Task: estimate the r²SCAN result for BCMo$_3$ (Cmcm, No. 63).
Answer: shear modulus 162.5 GPa and Young's modulus 416 GPa

Task: estimate the rev-vdW-DF2 result for alpha-ditantalum carbide (P$\bar{3}$m1, No. 164).
Answer: calculated band gap 0.0 eV
As measured, it has a band gap of 0 eV (a metal, no gap).

Task: estimate the GGA-PBEsol result for columbium (Im$\bar{3}$m, No. 229) (at 2 GPa).
Answer: density of states within about 0.2 eV of the Fermi level 1.504 states/eV per atom and mean Fermi velocity 5.691 10⁵ m/s

Task: estimate the r²SCAN+rVV10 result for cinnabar-type mercury monoxide.
Answer: density 11.21 g/cm³, energy above competing phases -411 meV/atom and cohesive energy 2.24 eV/atom
Experimentally, it has a density of 11.14 g/cm³ (trigonal). Experimentally, HgO (Pnma) has a cohesive energy of 400 kJ/mol (heats of formation).

Q: What does DFT-LDA give for Al$_2$Mo (P4/mmm, No. 123)?
A: The density of states within about 0.4 eV of the Fermi level is 0.449 states/eV per atom.

Task: estimate the DD-r²SCANH with spin-orbit coupling result for IrSSb (Pmn2$_1$, No. 31).
Answer: excess of the least direct gap over the band gap by DD-r2SCANH 0.91 eV

Q: What does GGA-PBE give for LaLu$_3$S$_4$ (Pm$\bar{3}$m, No. 221)?
A: The density of states within about 0.4 eV of the Fermi level is 0.434 states/eV per atom and the energy of mixing from LaS and LuS in the Fm-3m structure is 88.52 meV/atom.

Task: estimate the RPBE result for lanthanum tribromide (P6$_3$/m, No. 176) (lattice parameters set to LaCl$_3$ values).
Answer: shear modulus (Hill average) 19.07 GPa, Young's modulus (Hill average) 50.96 GPa, elastic constant C11 65.08 GPa, elastic constant C12 35.92 GPa and elastic constant C13 49.65 GPa

Q: What does PET-OMAD-S (machine-learned potential) give for ordered Ta$_{0.5}$Nb$_{0.5}$C (R$\bar{3}$m, No. 166)?
A: The volume is 11 Å³ per atom.

Q: What does HSE06@PBE give for β-trilithium nitride (uniaxial strain ∥ [1$\bar{1}$00]: +1.5%)?
A: The calculated smallest direct gap is 3.333 eV.

Q: What does r²SCAN give for Bi4Mn2Fe2O11 (P1)?
A: The largest atomic moment is 3.89 μB, the magnetisation is 0.00 T and the lead of parallel spins over the best other order is -184 meV per magnetic atom.

Q: What does r²SCAN+D4 give for I$_3$TaTe (C2/m, No. 12)?
A: The calculated band gap is 0.0 eV.